According to r2SCAN meta-GGA, hexagonal Ba2Sr3InAl5 in P-6m2 has an aluminum 3p occupation number per atom of 2.6 and a centroid of the occupied Al 3p PDOS (E_F = 0) of -2.30 eV. According to r2SCAN meta-GGA, La3SbO7 in P-1 has a lanthanum 5d occupation number per atom of 1.1, an occupied La 5d band center relative to the valence band maximum of -1.91 eV, a lanthanum 4f occupation number per atom of 0.2, an occupied La 4f band center relative to the valence band maximum of -0.97 eV, an antimony 5s occupation number per atom of 0.7 and an occupied Sb 5s band center relative to the valence band maximum of -7.35 eV. According to r2SCAN meta-GGA, rhombohedral ZrTa2Ir2Ga2 in R-3m has a zirconium 4d occupation number per atom of 3.1, a centroid of the occupied Zr 4d PDOS (E_F = 0) of -2.03 eV, a tantalum 5d occupation number per atom of 3.8, a centroid of the occupied Ta 5d PDOS (E_F = 0) of -3.20 eV, an iridium 5d occupation number per atom of 7.8 and a centroid of the occupied Ir 5d PDOS (E_F = 0) of -3.92 eV. At the r2SCAN+rVV10 level, monoclinic NaAgZn2Cl6 in C2/c shows a silver 4d occupation number per atom of 9.9, an occupied Ag 4d band center relative to the valence band maximum of -1.53 eV, a zinc 3d occupation number per atom of 10, an occupied Zn 3d band center relative to the valence band maximum of -6.22 eV, a chlorine 3p occupation number per atom of 5.7 and an occupied Cl 3p band center relative to the valence band maximum of -2.82 eV. According to r2SCAN meta-GGA, orthorhombic Sc2ZnSb in Amm2 has a scandium 3d occupation number per atom of 2.0, a centroid of the occupied Sc 3d PDOS (E_F = 0) of -1.55 eV, a zinc 3d occupation number per atom of 9.9, a centroid of the occupied Zn 3d PDOS (E_F = 0) of -7.42 eV, an antimony 5s occupation number per atom of 1.6 and a centroid of the occupied Sb 5s PDOS (E_F = 0) of -10.28 eV. At the r2SCAN+rVV10 level, trigonal W2MoTe2Se4 in P3m1 shows a tungsten 5d occupation number per atom of 5.1, an occupied W 5d band center relative to the valence band maximum of -2.91 eV, a molybdenum 4d occupation number per atom of 5.2, an occupied Mo 4d band center relative to the valence band maximum of -3.29 eV, a tellurium 5s occupation number per atom of 1.8 and an occupied Te 5s band center relative to the valence band maximum of -11.36 eV. According to r2SCAN meta-GGA, orthorhombic BaPdZn3 in Cmcm has a barium 5p occupation number per atom of 6.0, a centroid of the occupied Ba 5p PDOS (E_F = 0) of -13.96 eV, a palladium 4d occupation number per atom of 9.6, a centroid of the occupied Pd 4d PDOS (E_F = 0) of -3.16 eV, a zinc 3d occupation number per atom of 10 and a centroid of the occupied Zn 3d PDOS (E_F = 0) of -7.40 eV. According to r2SCAN meta-GGA, tetragonal Sb2O2Se in I4/mmm has a selenium 4p occupation number per atom of 4.7 and an occupied Se 4p band center relative to the valence band maximum of -1.94 eV. According to r2SCAN+rVV10, triclinic C9H11FN2O3 in P-1 has a nitrogen 2p occupation number per atom of 3.4, an occupied N 2p band center relative to the valence band maximum of -5.84 eV, a fluorine 2p occupation number per atom of 5.2 and an occupied F 2p band center relative to the valence band maximum of -5.73 eV. According to r2SCAN meta-GGA, Ac(OH)2Cl in P21/m has an actinium 6d occupation number per atom of 1.1, an occupied Ac 6d band center relative to the valence band maximum of -2.18 eV, an actinium 5f occupation number per atom of 0.4, an occupied Ac 5f band center relative to the valence band maximum of -1.87 eV, an oxygen 2p occupation number per atom of 4.9 and an occupied O 2p band center relative to the valence band maximum of -2.14 eV. According to r2SCAN meta-GGA, ZrNb2Ga in Cmcm has a zirconium 4d occupation number per atom of 3.0, a centroid of the occupied Zr 4d PDOS (E_F = 0) of -1.49 eV, a niobium 4d occupation number per atom of 4.2, a centroid of the occupied Nb 4d PDOS (E_F = 0) of -1.78 eV, a gallium 4s occupation number per atom of 1.1 and a centroid of the occupied Ga 4s PDOS (E_F = 0) of -6.55 eV. According to r2SCAN+rVV10, ikaite (CaCO3·6H2O) has a hydrogen 1s occupation number per atom of 0.4, an occupied H 1s band center relative to the valence band maximum of -6.87 eV, a carbon 2p occupation number per atom of 1.4, an occupied C 2p band center relative to the valence band maximum of -5.38 eV, an oxygen 2p occupation number per atom of 5.0 and an occupied O 2p band center relative to the valence band maximum of -3.36 eV. According to r2SCAN meta-GGA, monoclinic Zn4Ga3Al in C2/m has a zinc 3d occupation number per atom of 10, a centroid of the occupied Zn 3d PDOS (E_F = 0) of -7.92 eV, a gallium 4s occupation number per atom of 1.3, a centroid of the occupied Ga 4s PDOS (E_F = 0) of -5.95 eV, a gallium 4p occupation number per atom of 2.3 and a centroid of the occupied Ga 4p PDOS (E_F = 0) of -3.72 eV. At the r2SCAN meta-GGA level, monoclinic PdAuSn6 in C2/m shows a palladium 4d occupation number per atom of 9.3, a centroid of the occupied Pd 4d PDOS (E_F = 0) of -3.64 eV, a gold 5d occupation number per atom of 9.5, a centroid of the occupied Au 5d PDOS (E_F = 0) of -5.31 eV, a tin 5s occupation number per atom of 1.6 and a centroid of the occupied Sn 5s PDOS (E_F = 0) of -6.92 eV. At the r2SCAN+U level, monoclinic SrCaMnTiO6 in P2_1 shows a manganese 3d occupation number per atom of 4.8, an occupied Mn 3d band center relative to the valence band maximum of -3.94 eV, a titanium 3d occupation number per atom of 2.0, an occupied Ti 3d band center relative to the valence band maximum of -3.30 eV, an oxygen 2p occupation number per atom of 5.1 and an occupied O 2p band center relative to the valence band maximum of -2.26 eV. According to r2SCAN meta-GGA, rhombohedral LaScAu4Al2 in R-3m has a gold 5d occupation number per atom of 9.6, a centroid of the occupied Au 5d PDOS (E_F = 0) of -5.22 eV, an aluminum 3p occupation number per atom of 2.5 and a centroid of the occupied Al 3p PDOS (E_F = 0) of -3.36 eV. According to r2SCAN meta-GGA, orthorhombic ZrBeHg in Cmcm has a zirconium 4d occupation number per atom of 3.1, a centroid of the occupied Zr 4d PDOS (E_F = 0) of -1.72 eV, a mercury 5d occupation number per atom of 9.9 and a centroid of the occupied Hg 5d PDOS (E_F = 0) of -8.07 eV. According to r2SCAN meta-GGA, monoclinic Ti6Sn2ON in C2/m has a titanium 3d occupation number per atom of 2.9, a centroid of the occupied Ti 3d PDOS (E_F = 0) of -1.89 eV, a tin 5s occupation number per atom of 1.3, a centroid of the occupied Sn 5s PDOS (E_F = 0) of -8.57 eV, a tin 5p occupation number per atom of 3.2 and a centroid of the occupied Sn 5p PDOS (E_F = 0) of -3.21 eV. At the r2SCAN+rVV10 level, monoclinic Tl2Ag2ZrSe4 in C2/m shows a thallium 6s occupation number per atom of 1.9, an occupied Tl 6s band center relative to the valence band maximum of -4.95 eV, a thallium 6p occupation number per atom of 1.0, a silver 4d occupation number per atom of 9.8, an occupied Ag 4d band center relative to the valence band maximum of -4.23 eV and a zirconium 4d occupation number per atom of 2.6. At the r2SCAN meta-GGA level, Ni2TeSe in Amm2 shows a selenium 4p occupation number per atom of 4.5 and a centroid of the occupied Se 4p PDOS (E_F = 0) of -4.25 eV. At the r2SCAN+U+rVV10 level, triclinic Cu(C2SO4F3)2·4H2O in P-1 shows a copper 3d occupation number per atom of 9.2, an occupied Cu 3d band center relative to the valence band maximum of -2.76 eV, a hydrogen 1s occupation number per atom of 0.4, an occupied H 1s band center relative to the valence band maximum of -6.96 eV, a carbon 2p occupation number per atom of 1.8 and an occupied C 2p band center relative to the valence band maximum of -6.65 eV. According to r2SCAN+U, monoclinic Pu(SeO3)2 (plutonium(IV) selenite) in P2_1/c has an oxygen 2p occupation number per atom of 4.8 and an occupied O 2p band center relative to the valence band maximum of -2.71 eV. At the r2SCAN meta-GGA level, RbTl3F6 in P21/c shows a rubidium 4p occupation number per atom of 5.9, an occupied Rb 4p band center relative to the valence band maximum of -8.13 eV, a thallium 6s occupation number per atom of 1.4, an occupied Tl 6s band center relative to the valence band maximum of -2.43 eV, a thallium 6p occupation number per atom of 0.5 and an occupied Tl 6p band center relative to the valence band maximum of -2.84 eV. At the r2SCAN meta-GGA level, orthorhombic LaY2Co in Cmcm shows a cobalt 3d occupation number per atom of 7.9 and a centroid of the occupied Co 3d PDOS (E_F = 0) of -1.64 eV.